Simulation summary

[HISS] MnB (manganese monoboride) (Cmcm), +1.6% biaxial strain parallel to (010), zero out-of-plane strain: average DOS within approximately ±0.2 eV of the Fermi level = 0.242 states/eV per atom, degree of spin polarisation around EF = -22.37 %, maximum site-projected spin moment = 2.982 Bohr magnetons
[PBEsol+DMFT] In2Ni2Au (I4mm): largest persistent d-electron local moment in the paramagnet = 0.351 Bohr magnetons, largest instantaneous d-electron local moment = 1.016 Bohr magnetons, quasiparticle mass enhancement = 1.806